Computed values

Compound, Space group, System, Functional, Remark, Calculated band gap [eV]
KB3O5, P21/c, -, HSE06, -, 6.92
rhombohedral NdOF, R-3m, -, rev-vdW-DF2, 4f levels left out, 4.46
In4PSb3, R3m, -1.5% biaxial strain in the (0001) plane, r2SCAN, -, 0.00
CsLuGaF7, Amm2, -, HSE06, -, 6.92
Pb4MnSb3O13, Cm, -, r2SCAN+U, -, 0.96
Zn3S2Se, P63mc, at 6 GPa, GW (G0W0 from r2SCAN), -, 3.35
Hf3Zn3C, Fd-3m, -, r2SCAN, -, 0.00
Fe2Pd3Ni3, Pmmm, (001) plane strained biaxially by -1%, PBEsol, -, 0.00
SrLaAgSe3, P21/m, -, HSE06, -, 1.97
C2H6SeSCl2, P21, -, HSE06, -, 3.80
Sc3InO, Pm-3m, "+1.5% uniaxial strain along [111], other dimensions held", HSE06, -, 0.00
C6H18Cr2N12, R-3, "+1.6% [1-100] uniaxial strain, lateral dimensions fixed", r2SCAN, -, 2.93